Compound, Space group, Method, Result
Sn(SCN)F, "Pnma, No. 62", r2SCAN+rVV10, mean on site force constant (Sn) 115 N/m; mean on site force constant (C) 754 N/m; mean on site force constant (N) 605 N/m; mean on site force constant (S) 224 N/m; mean on site force constant (F) 71 N/m
Gd2Ge2O7, P41212, r²SCAN, mean on site force constant (Gd) 231 N/m; mean on site force constant (Ge) 569 N/m; mean on site force constant (O) 242 N/m
NbAu₂, "P6/mmm, No. 191", r²SCAN, mean on site force constant (Nb) 119 N/m; mean on site force constant (Au) 189 N/m
MgZn₄S₅, "P3m1, No. 156", r²SCAN, mean on site force constant (Mg) 132 N/m; mean on site force constant (Zn) 108 N/m; mean on site force constant (S) 147 N/m